- hexagonal BaPt3AuGa (No. 187): DFT-r2SCAN Ba 5d partial density of states at the Fermi level per eV per Ba atom 0.23, Pt 5d partial density of states at the Fermi level per eV per Pt atom 0.24, Au 5d partial density of states at the Fermi level per eV per Au atom 0.076, Ga 4s partial density of states at the Fermi level per eV per Ga atom 0.044, Ga 4p partial density of states at the Fermi level per eV per Ga atom 0.35
- LaMoMnSi2 (I-4m2): DFT-r2SCAN La 5d partial density of states at the Fermi level per eV per La atom 0.56, La 4f partial density of states at the Fermi level per eV per La atom 0.056, Mo 4d partial density of states at the Fermi level per eV per Mo atom 1.02, Mn 3d partial density of states at the Fermi level per eV per Mn atom 0.51, Si 3p partial density of states at the Fermi level per eV per Si atom 0.14
- Zr5Fe4Rh (P4/mmm): DFT-r2SCAN Zr 4d partial density of states at the Fermi level per eV per Zr atom 0.44, Fe 3d partial density of states at the Fermi level per eV per Fe atom 0.85, Rh 4d partial density of states at the Fermi level per eV per Rh atom 0.38
- orthorhombic Ti4Mn3Co (No. 47): DFT-r2SCAN Ti 3d partial density of states at the Fermi level per eV per Ti atom 0.58, Mn 3d partial density of states at the Fermi level per eV per Mn atom 0.83, Co 3d partial density of states at the Fermi level per eV per Co atom 0.37
- orthorhombic CaSc2Ga4 (No. 71): DFT-r2SCAN Ca 3d partial density of states at the Fermi level per eV per Ca atom 0.31, Sc 3d partial density of states at the Fermi level per eV per Sc atom 1.15, Ga 4s partial density of states at the Fermi level per eV per Ga atom 0.019, Ga 4p partial density of states at the Fermi level per eV per Ga atom 0.34
- V2Rh3Pt3 (Pm): DFT-r2SCAN V 3d partial density of states at the Fermi level per eV per V atom 0.80, Rh 4d partial density of states at the Fermi level per eV per Rh atom 0.95, Pt 5d partial density of states at the Fermi level per eV per Pt atom 0.64
- CaInSnBi (Pmmm): r2SCAN+rVV10 Bi 6p partial density of states at the Fermi level per eV per Bi atom 0.36
- LaTiIr2Ga (I-4m2): DFT-r2SCAN La 5d partial density of states at the Fermi level per eV per La atom 0.76, La 4f partial density of states at the Fermi level per eV per La atom 0.090, Ti 3d partial density of states at the Fermi level per eV per Ti atom 1.03, Ir 5d partial density of states at the Fermi level per eV per Ir atom 0.37, Ga 4s partial density of states at the Fermi level per eV per Ga atom 0.063, Ga 4p partial density of states at the Fermi level per eV per Ga atom 0.51
- Sr2BiZnO5 (Cmc21): DFT-r2SCAN Sr 4d partial density of states at the Fermi level per eV per Sr atom 0.032, Bi 6s partial density of states at the Fermi level per eV per Bi atom 0.41, Bi 6p partial density of states at the Fermi level per eV per Bi atom 0.005, Zn 3d partial density of states at the Fermi level per eV per Zn atom 0.023, O 2p partial density of states at the Fermi level per eV per O atom 0.25
- tetragonal CaNiRhSi2 (No. 119): DFT-r2SCAN Ca 3d partial density of states at the Fermi level per eV per Ca atom 0.32, Ni 3d partial density of states at the Fermi level per eV per Ni atom 0.77, Rh 4d partial density of states at the Fermi level per eV per Rh atom 0.62, Si 3p partial density of states at the Fermi level per eV per Si atom 0.39
- Y6Fe2Cu (Immm): DFT-r2SCAN Y 4d partial density of states at the Fermi level per eV per Y atom 0.99, Fe 3d partial density of states at the Fermi level per eV per Fe atom 0.67, Cu 3d partial density of states at the Fermi level per eV per Cu atom 0.16
- tetragonal Ca2AuAl7 (No. 115): DFT-r2SCAN Ca 3d partial density of states at the Fermi level per eV per Ca atom 0.21, Au 5d partial density of states at the Fermi level per eV per Au atom 0.071, Al 3p partial density of states at the Fermi level per eV per Al atom 0.17